Ti3NiC (space group Cmcm); r2SCAN meta-GGA; bulk modulus K: 175 GPa
orthorhombic Ti2AuB2 (space group #65); PET-OMAD-S (machine-learned potential); bulk modulus K: 187 GPa
tetragonal SrRuIrSi2 (space group #119); r2SCAN meta-GGA; bulk modulus K: 99 GPa
monoclinic AuTa2S6 (space group #12); r²SCAN+rVV10; bulk modulus K: 48 GPa
chalcopyrite ZnSnAs2; RPBE; bulk modulus K: 48 GPa
hexagonal Mn5Si3; r2SCAN meta-GGA; bulk modulus K: 147 GPa
orthorhombic La2Ir5Ga4 (space group #69); r2SCAN meta-GGA; bulk modulus K: 151 GPa
monoclinic SnSi4O9 (space group #5); DFT (PBEsol); bulk modulus K: 125 GPa
cubic Sr2Cu (space group #225); MACE-MPA-0 (machine-learned potential); bulk modulus K: 20 GPa
PtAlGe (space group F-43m); PET-OMAD-S (machine-learned potential); bulk modulus K: 124 GPa
Co2AuAl3 (space group P4/mmm); r2SCAN meta-GGA; bulk modulus K: 165 GPa
Y4Ir3Ag (space group R-3m); r2SCAN meta-GGA; bulk modulus K: 120 GPa
HfAu5 (space group Cmmm); SevenNet-l3i5 (machine-learned potential); bulk modulus K: 139 GPa
orthorhombic NaTi4SiN3 (space group #63); r2SCAN meta-GGA; bulk modulus K: 101 GPa
Ca2RuGa3 (space group P63/mmc); r2SCAN meta-GGA; bulk modulus K: 74 GPa
WMo (space group Fd-3m); r2SCAN meta-GGA; bulk modulus K: 297 GPa